Computed values

Q: What does HSE06+SOC give for the junction between InP and GaAs0.4375Sb0.5625, coherently strained to (110)-oriented InP?
A: The electron barrier from the first layer into the second is 0.201 eV, the hole barrier from the first layer into the second is -0.890 eV, the calculated first layer's gap is 1.384 eV and the calculated second layer's gap is 0.695 eV.

Q: What does HSE06+SOC give for electrons in Re2SbO6 in C2/c?
A: The Seebeck coefficient at 300 K (doping 1e+18 per cm³) is -4 μV/K, the Seebeck coefficient at 300 K (doping 1e+19 per cm³) is -4 μV/K, the Seebeck coefficient at 300 K (doping 1e+20 per cm³) is -4 μV/K and the Seebeck coefficient at 300 K (doping 1e+21 per cm³) is -4 μV/K.

Q: What does r2SCAN+U give for spinel CoFe2O4 in Fd-3m (at 600 K)?
A: The cubic forces at classical thermal displacements percent of harmonic is 23, the four phonon percent of heat carrying phonons scattering is 9 and the tunnelling percent of conductivity is 7.

Q: What does r2SCAN+rVV10 shifted to the HSE06 gap give for BaSrCa2S4 in Imma?
A: The refractive index at 589 nm (along a) is 2.21, the refractive index at 589 nm (along b) is 2.22 and the refractive index at 589 nm (along c) is 2.21.

Task: estimate the PBEsol result for MgHf2O5 in Cmcm (remark: doubtful).
Answer: hole mass (harmonic mean over directions) 1.014 m_e

Q: What does r2SCAN give for Sc2NiPt3 in Cmmm?
A: The mean Bader charge (Sc) is 1.65 e, the mean Bader charge (Ni) is -0.06 e and the mean Bader charge (Pt) is -1.08 e.

Q: What does r2SCAN+rVV10 shifted to the HSE06 gap give for C18H12CuN2O2 in P2_1/c?
A: The calculated onset above band gap is 0.12 eV, the direct absorption at 589 nm is 0.00 per μm and the efficiency of an ideal solar cell 0.5 μm thick by direct absorption is 14.6 %.

Task: estimate the r2SCAN result for InV4Se8 in F-43m.
Answer: net magnetic moment 0.54 μB per atom

Q: What does SCAN give for the (010) surface of Bi2Te2Se in P21/m (10.8 Å film) (remark: doubtful: the cell's symmetry or starting geometry may have kept it from a lower structure)?
A: The surface ionization energy is 5.31 eV.

Task: estimate the r2SCAN result for MnCoRhGe in F-43m.
Answer: states at the Fermi level per eV per atom of its element (Mn 3d) 0.22, states at the Fermi level per eV per atom of its element (Co 3d) 0.21, states at the Fermi level per eV per atom of its element (Rh 4d) 0.30, states at the Fermi level per eV per atom of its element (Ge 4s) 0.023 and states at the Fermi level per eV per atom of its element (Ge 4p) 0.19

Task: estimate the r2SCAN result for interstitial Pd diffusion in hexagonal BN (q=0).
Answer: migration barrier (within the (0 0 1) plane) 0.05 eV

Task: estimate the r2SCAN+U result for Na2CuPt2O6 in C2/m.
Answer: volume 12.0 Å³ per atom